[rVV10] Zr2PSe2 (C2/m, #12): unit cell volume (10 atoms) = 228.6 Å³
[optB88-vdW] Ca4PdZn (P4/mmm): unit cell volume (6 atoms) = 173.2 Å³
[r²SCAN] MoN2 (Fd-3m, #227): unit cell volume = 608.4 Å³, number of formula units Z = 8
[SevenNet-0 (machine-learned potential)] SrAl2TiO6 (R32, #155): unit cell volume (hexagonal axes, 30 atoms) = 311.8 Å³
[r²SCAN] Ca2CuSe3 (C2/m, #12): unit cell volume = 577.2 Å³, number of formula units Z = 4
[HSE06] orthorhombic CsPbBr3 (Pnma): unit cell volume (20 atoms) = 822.4 Å³, volume per atom = 41.12 Å³
[HSE06] HfSTe (F-43m): unit cell volume = 1356 Å³, number of atoms in the cell = 48
[r²SCAN] U2W3Si4 (P21/c, #14): unit cell volume = 301.5 Å³, number of formula units Z = 2
[r²SCAN+rVV10] C12H17ClFNO (P21): unit cell volume (66 atoms) = 576.2 Å³, volume per atom = 8.730 Å³
[BLYP] RbKMn2Cl6 (Cmmm): unit cell volume = 534.2 Å³, number of atoms in the cell = 20, volume per atom = 26.71 Å³
[r²SCAN] Tb4CoCd (F-43m, #216): unit cell volume (Z = 16) = 2404 Å³
[GGA-PBE] Ba2YNbO6 (Fm-3m, #225): unit cell volume (40 atoms) = 618.4 Å³